At the r²SCAN level, AlZn3Pd2 (C2/c, No. 15) shows a L* value of 80, an a* value of 2, a b* coordinate in CIELAB colour space of 5 and a colour coordinate C* (CIELAB) of 6.

At the r²SCAN level, V5WMo6 (Immm) shows an ε_1 at 633 nm of -1.3 and an imaginary part of the relative permittivity at 633 nm of 27.

According to r²SCAN, the (331) surface of Dy4NiIn (F-43m) (no spin) has a surface energy per unit area of 1.19 J m-2.

At the r²SCAN level, the (112) surface of cristobalite-type BAsO4 (I-4) (ending in O over 2 O and, on the other side, ending in O over BAs) shows an average surface formation energy of 0.77 J m-2, an E_SS − E_V (filled surface states) of 1.47 eV and a mean direction-averaged surface stress (tensile positive) of -0.1 N/m.